HSE06 hybrid DFT gives Li2CdI4 (Pnma, no. 62) a computed E_gap of 3.82 eV.
r2SCAN meta-GGA gives alpha-quartz silica (remark: signs depend on the cell's orientation) a r11 (ionic) of -0.04 pm/V and a r41 (ionic) of -0.07 pm/V.
HSE06 hybrid DFT predicts that Sm2O2Te (I4/mmm, no. 139) (remark: 4f levels left out) has a computed direct gap E_g^dir of 2.97 eV, a computed band gap in the presence of spin-orbit coupling of 2.01 eV and a computed direct band gap with SOC of 2.68 eV.
RPA+ on r2SCAN's orbitals predicts that indium diffusing interstitially in zinc-blende boron arsenide (1+ charge state) (remark: In r2SCAN another form that isn't compact lies up to 0.4 eV below the one that the barrier counts from; r2SCAN's gap at that k-point is only 0.18 eV in one structure, and the RPA is unsure at small gaps; r2SCAN's own value at that k-point differs by 0.31 eV from that with the cell's usual sampling, so the defect's levels disperse or its state differs; this method missed its lab check) has a migration barrier at least along [1 0 0] of 2.27 eV.
HSE06 hybrid DFT gives interstitial Hf in BaHfN2 (P4/nmm) (remark: further charges may be stable) a (0/+) charge transition level above the VBM of 2.29 eV and a (0/+) charge transition level below the CBM of 0.00 eV.
r2SCAN meta-GGA predicts that NiPt2Au (P4mm) has an ε′(633 nm) of -16 and an ε_2 at 633 nm of 19.
r2SCAN meta-GGA predicts that ScOsO4 (P2/c) has an elastic shear modulus of 82 GPa and a Young modulus of 217 GPa.
HSE06 + SOC predicts that hole-type charge carriers in Ag2CdSiO4 (I-4, no. 82) has an absolute Seebeck coefficient S(T = 300 K) at doping level N = 1e+18 cm⁻³ of 518 μV K⁻¹, an absolute Seebeck coefficient S(T = 300 K) at doping level N = 1e+19 cm⁻³ of 322 μV K⁻¹, an absolute Seebeck coefficient S(T = 300 K) at doping level N = 1e+20 cm⁻³ of 143 μV K⁻¹ and an absolute Seebeck coefficient S(T = 300 K) at doping level N = 1e+21 cm⁻³ of 37 μV K⁻¹.
r2SCAN+U gives CaVO3 (P-1) an E_f of -2.88 eV per atom.
r2SCAN with HSE06 band edges predicts that nitrogen-site carbon in Mg8B5N10I (Imma, no. 74) (16j site at (0.14, 0.12, 0.1)) has a (−/0) charge transition level above the VBM of 2.09 eV and a (−/0) charge transition level below the CBM of 1.84 eV.
r2SCAN meta-GGA predicts that ScPd4Ag (C2/m, no. 12) has a principal EFG component V_zz at the Sc site of 1.43 ×10²¹ V/m², an EFG asymmetry parameter η at the Sc site of 0.38, an abs(C_Q) for Sc of 7.61 MHz, a highest Sc NQR frequency of 1.61 MHz, a principal EFG component V_zz at the Ag site of 8.11 ×10²¹ V/m² and an EFG asymmetry parameter η at the Ag site of 0.32.
r2SCAN+rVV10 and r2SCAN predicts that In3AsSe3 (Pmn21, no. 31) has a mean optical dielectric constant of 7.93.